DFT results

LuF3 (Pm-3m, cubic) by MACE-MPA-0 (machine-learned potential) -> unit-cell volume (Z = 1) 76.66 Å³
Mg4ZnO5 (R3m) by r2SCAN+D4 -> unit-cell volume (hexagonal axes) 353.1 Å³, number of formula units Z 3, volume per atom 11.77 Å³